formula, space group, method, result
Mn₅Li₅O₁₂, C2/m, r2SCAN+U, cell volume V 436.5 Å³; number of atoms in the cell 44; volume per atom 9.920 Å³
HfNbCSi, R3m, GGA-PBEsol, volume of the conventional unit cell (hexagonal axes) 174.1 Å³; number of formula units Z 3; volume per atom 14.51 Å³
AlAgSr₂, Amm2, r²SCAN, unit-cell volume (Z = 2) 263.7 Å³
ZnHg₃Te₄, I-42m, GGA-PBEsol, unit cell volume 522.8 Å³; number of formula units Z 2
rutile vanadium(IV) oxide, -, GGA-PBEsol, unit-cell volume 57.66 Å³; number of formula units Z 2
BiMnSbTe₄, R3m, PET-OMat-S+D3(BJ) (machine-learned potential), "unit-cell volume (hexagonal axes, Z = 3) 629.6 Å³; volume per atom 29.98 Å³"
AgCaSrP, F-43m, GGA-PBEsol, cell volume V (Z = 4) 383.6 Å³
Ti₃Nb₂N₅, P-6m2, r²SCAN, unit cell volume 102.7 Å³; number of atoms in the cell 10
ordered LaAs₀.₅Sb₀.₅, R-3m, rev-vdW-DF2, conventional cell volume (hexagonal axes) 386.4 Å³; number of atoms in the cell 12
α-AlLuB₄, -, r²SCAN, cell volume V (Z = 4) 234.2 Å³
HfAgCsF₆, P312, vdW-DF-cx, unit cell volume 194.2 Å³; number of formula units Z 1
Co₂RuV, P4/mmm, HSE12s, unit-cell volume (4 atoms) 45.03 Å³